DFT results

| crystal | space group | case | measured | theory | remark | E_f [eV atom⁻¹] |
|---|---|---|---|---|---|---|
| tetragonal SrRuP | P4/nmm | - | - | r2SCAN+rVV10 | - | -0.94 |
| monoclinic ZrTaCo2 | P21/m | - | - | r2SCAN meta-GGA | - | -0.18 |
| Co2MnSi0.5Sn0.5 | Fm-3m | random solid solution | - | r2SCAN meta-GGA | - | -0.28 |
| monoclinic La3RhNTe | P21/m | - | - | r2SCAN+rVV10 | - | -1.32 |
| CoPd | P4/mmm | - | - | r2SCAN meta-GGA | - | 0.06 |
| Ag3MnSc3Se8 | R-3m | - | - | r2SCAN meta-GGA | - | -1.10 |
| cubic Ag3Pb2Ge3As6 | I-43m | - | - | r2SCAN meta-GGA | - | -0.06 |
| ScInSe3 | I4mm | - | - | r2SCAN+rVV10 | - | -1.09 |
| triclinic CuSO4·5H2O | P-1 | - | formation enthalpy = -2279.7 kJ/mol for CuSO4(H2O)5, or -1.1251 eV/atom | r2SCAN0 | - | -1.17 |
| Ta3N4 | Pnma | - | - | r2SCAN meta-GGA | - | -1.32 |
| BaSnSi3O9 | P-6c2 | - | - | HSE06 hybrid DFT | - | -2.76 |
| rhombohedral BaZrSb2 | R-3m | - | - | r2SCAN+rVV10 | - | -1.02 |
| orthorhombic C10H10AgF6N4PS | P21212 | - | - | r2SCAN+rVV10 | - | -0.63 |
| tetragonal Sr2Ir4Ge3Sb | P-4m2 | - | - | r2SCAN meta-GGA | - | -0.62 |
| AuAlSe2 | R-3m | - | - | vdW-DF2 | - | -0.59 |
| orthorhombic Al2In2NPAs2 | Aem2 | - | - | r2SCAN meta-GGA | - | -0.45 |
| tetragonal CdPb4S5 | I4/mmm | - | - | DFT (PBEsol) | - | -0.53 |
| orthorhombic YZr2Cu4Si4 | Immm | - | - | r2SCAN meta-GGA | - | -0.63 |
| tetragonal SrZrNbIr2 | I-4m2 | - | - | r2SCAN meta-GGA | - | -0.62 |
| BiCm3Sn4O14 | R-3m | - | - | r2SCAN meta-GGA | - | -2.44 |
| monoclinic Sc5Te5Se | C2/m | - | - | r2SCAN meta-GGA | - | -1.46 |
| cubic Li2PdIn | F-43m | - | - | r2SCAN meta-GGA | - | -0.52 |
| tetragonal NbMn2Al5 | I4/mmm | - | - | r2SCAN meta-GGA | - | -0.37 |
| RhAs3 | Im-3 | - | - | HSE06+D3 | - | -0.61 |
| triclinic BiAs7O12 | P1 | - | - | PBEsol+D3 | doubtful: it includes the strain energy of another functional's geometry | -1.05 |
| Al1.5Rh0.5O3 | R-3c | random alloy | - | r2SCAN meta-GGA | - | -2.66 |
| monoclinic AgGa2VO6 | C2/c | - | - | r2SCAN meta-GGA | - | -1.90 |
| RbEuZrF7 | Cmcm | - | - | r2SCAN meta-GGA | - | -3.90 |
| orthorhombic Ti3ZrNb2GeSi2 | Amm2 | - | - | DFT (PBEsol) | - | -0.75 |
| monoclinic Hf2TiTe3H6 | Cm | - | - | TM | - | -0.56 |
| Au5AgGa | P4/mmm | - | - | r2SCAN meta-GGA | - | -0.09 |
| tetragonal ZnBeSi2N4 | I-4 | - | - | r2SCAN meta-GGA | - | -1.13 |